First-principles data

| Compound | Symmetry | Theory | Spontaneous polarisation [μC/cm²] |
|---|---|---|---|
| silicon pyrophosphate | No. 176 | r2SCAN | 0.0 |